crystal & space group & case & theory & theoretical Kane energy at the minimum direct band gap [eV] \\
\hline
LiInSe2 & Pna2_1 & - & r²SCAN & 2.56 \\
MgB4O7 & P6_122 & gap: HSE06, wavelength: 150, thickness: 500 & r2SCAN+rVV10 & 0.00 \\